DFT results

When Sn<sub>2</sub>Ru<sub>3</sub>Nb<sub>2</sub> (R3m, rhombohedral) (at 600 K) is calculated with r²SCAN, the κ<sub>L</sub> along a is 5.2 W m⁻¹ K⁻¹, the lattice thermal conductivity along [010] is 5.2 W m⁻¹ K⁻¹ and the lattice thermal conductivity along [001] is 4.9 W m⁻¹ K⁻¹.
When Na2TeBr6 (R-3) (at 300 K) is calculated with r2SCAN+rVV10, the phonon thermal conductivity (κ<sub>ph</sub>) is 0.69 W m⁻¹ K⁻¹, the lattice thermal conductivity κ<sub>pure</sub> of isotopically pure material is 0.69 W m⁻¹ K⁻¹, the κ<sub>lat</sub> (grain size 100 nm) is 0.61 W m⁻¹ K⁻¹, the thermal diffusivity α (lattice only) is 0.52 mm²/s, the C<sub>V</sub> per unit volume is 1.32 MJ/(m³ K) and the heat-capacity-weighted anharmonic linewidth (% of frequency) is 5.3.
When Au<sub>2</sub>BaGeS<sub>4</sub> (I222, orthorhombic) (at 600 K) is calculated with r2SCAN+rVV10, the κ<sub>L</sub> along a is 1.2 W m⁻¹ K⁻¹, the lattice thermal conductivity along [010] is 0.37 W m⁻¹ K⁻¹ and the lattice thermal conductivity along [001] is 0.63 W m⁻¹ K⁻¹.
We ran r2SCAN+rVV10 on AlCdAsSe (R3m, rhombohedral) (at 300 K) and found that its phonon thermal conductivity (κ<sub>ph</sub>) is 11 W m⁻¹ K⁻¹, its lattice thermal conductivity κ<sub>pure</sub> of isotopically pure material is 11 W m⁻¹ K⁻¹, its κ<sub>lat</sub> (grain size 100 nm) is 6.2 W m⁻¹ K⁻¹, its thermal diffusivity α (lattice only) is 7.4 mm²/s, its C<sub>V</sub> per unit volume is 1.52 MJ/(m³ K) and its heat-capacity-weighted anharmonic linewidth (% of frequency) is 0.92.
We ran r2SCAN+rVV10 on MgRbP (P4/nmm, tetragonal) (at 600 K) and found that its κ<sub>L</sub> along a is 2.5 W m⁻¹ K⁻¹, its lattice thermal conductivity along [010] is 2.5 W m⁻¹ K⁻¹ and its lattice thermal conductivity along [001] is 0.81 W m⁻¹ K⁻¹.
When Ta2Ir2InSb (I-42d) (at 600 K) is calculated with r²SCAN, the phonon thermal conductivity (κ<sub>ph</sub>) is 7.8 W m⁻¹ K⁻¹, the lattice thermal conductivity κ<sub>pure</sub> of isotopically pure material is 7.8 W m⁻¹ K⁻¹, the κ<sub>lat</sub> (grain size 100 nm) is 5.2 W m⁻¹ K⁻¹, the thermal diffusivity α (lattice only) is 3.8 mm²/s, the C<sub>V</sub> per unit volume is 2.07 MJ/(m³ K) and the heat-capacity-weighted anharmonic linewidth (% of frequency) is 0.79.
In experiments on Ga2O3 (β, C2/m), the thermal conductivity is 0.2 W/(cm K). We ran r²SCAN on Rh2O3(II)-type gallium oxide (at 300 K) and found that its phonon thermal conductivity (κ<sub>ph</sub>) is 9.5 W m⁻¹ K⁻¹, its lattice thermal conductivity κ<sub>pure</sub> of isotopically pure material is 9.6 W m⁻¹ K⁻¹, its κ<sub>lat</sub> (grain size 100 nm) is 6.6 W m⁻¹ K⁻¹, its thermal diffusivity α (lattice only) is 2.9 mm²/s, its C<sub>V</sub> per unit volume is 3.28 MJ/(m³ K) and its heat-capacity-weighted anharmonic linewidth (% of frequency) is 2.1.
We ran r2SCAN+rVV10 on Bi<sub>2</sub>Sr<sub>3</sub>Te<sub>2</sub>S<sub>4</sub> (R-3m, rhombohedral) (at 600 K) and found that its phonon thermal conductivity (κ<sub>ph</sub>) is 1.2 W m⁻¹ K⁻¹, its lattice thermal conductivity κ<sub>pure</sub> of isotopically pure material is 1.2 W m⁻¹ K⁻¹, its κ<sub>lat</sub> (grain size 100 nm) is 0.97 W m⁻¹ K⁻¹, its thermal diffusivity α (lattice only) is 0.85 mm²/s, its C<sub>V</sub> per unit volume is 1.39 MJ/(m³ K) and its heat-capacity-weighted anharmonic linewidth (% of frequency) is 4.4.
When Ca<sub>3</sub>SF<sub>3</sub> (R-3, rhombohedral) (at 600 K) is calculated with r²SCAN, the phonon thermal conductivity (κ<sub>ph</sub>) is 2.3 W m⁻¹ K⁻¹, the lattice thermal conductivity κ<sub>pure</sub> of isotopically pure material is 2.3 W m⁻¹ K⁻¹, the κ<sub>lat</sub> (grain size 100 nm) is 2.0 W m⁻¹ K⁻¹, the thermal diffusivity α (lattice only) is 1.0 mm²/s, the C<sub>V</sub> per unit volume is 2.22 MJ/(m³ K) and the heat-capacity-weighted anharmonic linewidth (% of frequency) is 6.2.
We ran r2SCAN+rVV10 on La2ZnS4 (Pnma) (at 300 K) and found that its κ<sub>L</sub> along a is 1.6 W m⁻¹ K⁻¹, its lattice thermal conductivity along [010] is 2.7 W m⁻¹ K⁻¹ and its lattice thermal conductivity along [001] is 2.3 W m⁻¹ K⁻¹.
We ran r²SCAN on ScNiON (P4/mmm, tetragonal) (at 300 K) and found that its κ<sub>L</sub> along a is 23 W m⁻¹ K⁻¹, its lattice thermal conductivity along [010] is 23 W m⁻¹ K⁻¹ and its lattice thermal conductivity along [001] is 22 W m⁻¹ K⁻¹.
We ran r²SCAN on PdSr<sub>2</sub>F<sub>6</sub> (Cmce, orthorhombic) (at 300 K) and found that its κ<sub>L</sub> along a is 3.3 W m⁻¹ K⁻¹, its lattice thermal conductivity along [010] is 3.5 W m⁻¹ K⁻¹ and its lattice thermal conductivity along [001] is 3.3 W m⁻¹ K⁻¹.
We ran r2SCAN+U+rVV10 on MnSn<sub>2</sub>B<sub>2</sub>O<sub>6</sub> (C2/m, monoclinic) (at 300 K) and found that its κ<sub>L</sub> along a is 4.1 W m⁻¹ K⁻¹, its lattice thermal conductivity along [010] is 4.3 W m⁻¹ K⁻¹ and its lattice thermal conductivity along [001] is 1.6 W m⁻¹ K⁻¹.
When orthorhombic inverse perovskite Ca<sub>3</sub>GeO (Pnma, orthorhombic) (at 600 K) is calculated with r²SCAN, the phonon thermal conductivity (κ<sub>ph</sub>) is 1.6 W m⁻¹ K⁻¹, the lattice thermal conductivity κ<sub>pure</sub> of isotopically pure material is 1.6 W m⁻¹ K⁻¹, the κ<sub>lat</sub> (grain size 100 nm) is 1.5 W m⁻¹ K⁻¹, the thermal diffusivity α (lattice only) is 0.81 mm²/s, the C<sub>V</sub> per unit volume is 1.94 MJ/(m³ K) and the heat-capacity-weighted anharmonic linewidth (% of frequency) is 5.6.
When barium thioaluminate (BaAl<sub>2</sub>S<sub>4</sub>) (P4/nbm, tetragonal) (at 600 K) is calculated with r2SCAN+rVV10, the κ<sub>L</sub> along a is 1.4 W m⁻¹ K⁻¹, the lattice thermal conductivity along [010] is 1.4 W m⁻¹ K⁻¹ and the lattice thermal conductivity along [001] is 5.6 W m⁻¹ K⁻¹.
We ran r2SCAN+rVV10 on MnBa<sub>2</sub>Se<sub>3</sub> (Pnma, orthorhombic) (at 600 K) and found that its κ<sub>L</sub> along a is 0.85 W m⁻¹ K⁻¹, its lattice thermal conductivity along [010] is 1.3 W m⁻¹ K⁻¹ and its lattice thermal conductivity along [001] is 0.77 W m⁻¹ K⁻¹.
When defect chalcopyrite manganese thiogallate (at 600 K) is calculated with r²SCAN, the κ<sub>L</sub> along a is 4.5 W m⁻¹ K⁻¹, the lattice thermal conductivity along [010] is 4.5 W m⁻¹ K⁻¹ and the lattice thermal conductivity along [001] is 6.5 W m⁻¹ K⁻¹.
When Bi7O5F11 (C2) (at 300 K) is calculated with r²SCAN, the phonon thermal conductivity (κ<sub>ph</sub>) is 1.2 W m⁻¹ K⁻¹, the lattice thermal conductivity κ<sub>pure</sub> of isotopically pure material is 1.2 W m⁻¹ K⁻¹, the κ<sub>lat</sub> (grain size 100 nm) is 1.1 W m⁻¹ K⁻¹, the thermal diffusivity α (lattice only) is 0.49 mm²/s, the C<sub>V</sub> per unit volume is 2.46 MJ/(m³ K) and the heat-capacity-weighted anharmonic linewidth (% of frequency) is 7.0.
We ran r2SCAN+rVV10 on SnHgCu<sub>2</sub>Te<sub>2</sub>S<sub>2</sub> (C2, monoclinic) (at 300 K) and found that its κ<sub>L</sub> along a is 1.5 W m⁻¹ K⁻¹, its lattice thermal conductivity along [010] is 1.6 W m⁻¹ K⁻¹ and its lattice thermal conductivity along [001] is 1.7 W m⁻¹ K⁻¹.
When GeSi (C2/m, monoclinic) (at 600 K) is calculated with r²SCAN, the κ<sub>L</sub> along a is 16 W m⁻¹ K⁻¹, the lattice thermal conductivity along [010] is 27 W m⁻¹ K⁻¹ and the lattice thermal conductivity along [001] is 19 W m⁻¹ K⁻¹.
We ran r2SCAN+rVV10 on Nb<sub>2</sub>Se<sub>9</sub> (P-1, triclinic) (at 300 K) and found that its phonon thermal conductivity (κ<sub>ph</sub>) is 1.3 W m⁻¹ K⁻¹, its lattice thermal conductivity κ<sub>pure</sub> of isotopically pure material is 1.3 W m⁻¹ K⁻¹, its κ<sub>lat</sub> (grain size 100 nm) is 1.0 W m⁻¹ K⁻¹, its thermal diffusivity α (lattice only) is 0.88 mm²/s, its C<sub>V</sub> per unit volume is 1.50 MJ/(m³ K) and its heat-capacity-weighted anharmonic linewidth (% of frequency) is 3.2.
When Ta<sub>2</sub>Se (P4/nmm, tetragonal) (at 600 K) is calculated with r2SCAN+rVV10 (remark: metallic, and in good metals electrons carry most of the heat; by r2SCAN, their part is 5.2 W/(m K) at 300 K; the lattice part leaves out scattering by electrons, so may be too high), the κ<sub>L</sub> along a is 8.0 W m⁻¹ K⁻¹, the lattice thermal conductivity along [010] is 8.0 W m⁻¹ K⁻¹ and the lattice thermal conductivity along [001] is 0.82 W m⁻¹ K⁻¹.
When Er6CoBr10 (P-1, No. 2) (at 600 kelvin) is calculated with r2SCAN+rVV10, the phonon thermal conductivity (κ<sub>ph</sub>) is 0.48 W m⁻¹ K⁻¹, the lattice thermal conductivity κ<sub>pure</sub> of isotopically pure material is 0.48 W m⁻¹ K⁻¹, the κ<sub>lat</sub> (grain size 100 nm) is 0.42 W m⁻¹ K⁻¹, the thermal diffusivity α (lattice only) is 0.34 mm²/s, the C<sub>V</sub> per unit volume is 1.41 MJ/(m³ K) and the heat-capacity-weighted anharmonic linewidth (% of frequency) is 5.5.
When Mg<sub>14</sub>CuCaO<sub>16</sub> (Pmmm, orthorhombic) (at 600 K) is calculated with r²SCAN, the κ<sub>L</sub> along a is 9.2 W m⁻¹ K⁻¹, the lattice thermal conductivity along [010] is 9.4 W m⁻¹ K⁻¹ and the lattice thermal conductivity along [001] is 8.3 W m⁻¹ K⁻¹.
When ReLa<sub>2</sub>O<sub>5</sub> (I4/m, tetragonal) (at 600 K) is calculated with r²SCAN, the phonon thermal conductivity (κ<sub>ph</sub>) is 3.2 W m⁻¹ K⁻¹, the lattice thermal conductivity κ<sub>pure</sub> of isotopically pure material is 3.2 W m⁻¹ K⁻¹, the κ<sub>lat</sub> (grain size 100 nm) is 2.4 W m⁻¹ K⁻¹, the thermal diffusivity α (lattice only) is 1.2 mm²/s, the C<sub>V</sub> per unit volume is 2.59 MJ/(m³ K) and the heat-capacity-weighted anharmonic linewidth (% of frequency) is 5.8.
We ran r²SCAN on lithium triniobate (LiNb<sub>3</sub>O<sub>8</sub>) (P2<sub>1</sub>/c, monoclinic) (at 300 K) and found that its phonon thermal conductivity (κ<sub>ph</sub>) is 2.7 W m⁻¹ K⁻¹, its lattice thermal conductivity κ<sub>pure</sub> of isotopically pure material is 2.7 W m⁻¹ K⁻¹, its κ<sub>lat</sub> (grain size 100 nm) is 2.2 W m⁻¹ K⁻¹, its thermal diffusivity α (lattice only) is 1.0 mm²/s, its C<sub>V</sub> per unit volume is 2.71 MJ/(m³ K) and its heat-capacity-weighted anharmonic linewidth (% of frequency) is 3.5.
When Sr<sub>3</sub>BO<sub>3</sub>As (P6<sub>3</sub>/mmc, hexagonal) (at 300 K) is calculated with r²SCAN, the phonon thermal conductivity (κ<sub>ph</sub>) is 2.8 W m⁻¹ K⁻¹, the lattice thermal conductivity κ<sub>pure</sub> of isotopically pure material is 2.9 W m⁻¹ K⁻¹, the κ<sub>lat</sub> (grain size 100 nm) is 2.2 W m⁻¹ K⁻¹, the thermal diffusivity α (lattice only) is 1.7 mm²/s, the C<sub>V</sub> per unit volume is 1.66 MJ/(m³ K) and the heat-capacity-weighted anharmonic linewidth (% of frequency) is 2.0.
We ran r²SCAN on Cu<sub>2</sub>SrGeSe<sub>4</sub> (Ama2, orthorhombic) (at 300 K) and found that its κ<sub>L</sub> along a is 1.4 W m⁻¹ K⁻¹, its lattice thermal conductivity along [010] is 1.0 W m⁻¹ K⁻¹ and its lattice thermal conductivity along [001] is 1.5 W m⁻¹ K⁻¹.
When STGS (Sr<sub>3</sub>Ga<sub>3</sub>TaSi<sub>2</sub>O<sub>14</sub>) (P321, trigonal) (at 300 K) is calculated with r²SCAN, the phonon thermal conductivity (κ<sub>ph</sub>) is 1.7 W m⁻¹ K⁻¹, the lattice thermal conductivity κ<sub>pure</sub> of isotopically pure material is 1.7 W m⁻¹ K⁻¹, the κ<sub>lat</sub> (grain size 100 nm) is 1.5 W m⁻¹ K⁻¹, the thermal diffusivity α (lattice only) is 0.75 mm²/s, the C<sub>V</sub> per unit volume is 2.29 MJ/(m³ K) and the heat-capacity-weighted anharmonic linewidth (% of frequency) is 2.9.
We ran r2SCAN+U on CeNbO4 (C2/c) (at 600 K) and found that its phonon thermal conductivity (κ<sub>ph</sub>) is 1.8 W m⁻¹ K⁻¹, its lattice thermal conductivity κ<sub>pure</sub> of isotopically pure material is 1.8 W m⁻¹ K⁻¹, its κ<sub>lat</sub> (grain size 100 nm) is 1.7 W m⁻¹ K⁻¹, its thermal diffusivity α (lattice only) is 0.64 mm²/s, its C<sub>V</sub> per unit volume is 2.82 MJ/(m³ K) and its heat-capacity-weighted anharmonic linewidth (% of frequency) is 7.4.
We ran r²SCAN on ZnRuSbO6 (P42nm) (at 600 K) and found that its phonon thermal conductivity (κ<sub>ph</sub>) is 6.3 W m⁻¹ K⁻¹, its lattice thermal conductivity κ<sub>pure</sub> of isotopically pure material is 6.3 W m⁻¹ K⁻¹, its κ<sub>lat</sub> (grain size 100 nm) is 4.7 W m⁻¹ K⁻¹, its thermal diffusivity α (lattice only) is 1.8 mm²/s, its C<sub>V</sub> per unit volume is 3.45 MJ/(m³ K) and its heat-capacity-weighted anharmonic linewidth (% of frequency) is 3.4.
We ran r2SCAN+rVV10 on Ge<sub>2</sub>O<sub>3</sub> (R-3, rhombohedral) (at 300 K) and found that its phonon thermal conductivity (κ<sub>ph</sub>) is 28 W m⁻¹ K⁻¹, its lattice thermal conductivity κ<sub>pure</sub> of isotopically pure material is 29 W m⁻¹ K⁻¹, its κ<sub>lat</sub> (grain size 100 nm) is 9.8 W m⁻¹ K⁻¹, its thermal diffusivity α (lattice only) is 12 mm²/s, its C<sub>V</sub> per unit volume is 2.32 MJ/(m³ K) and its heat-capacity-weighted anharmonic linewidth (% of frequency) is 1.4.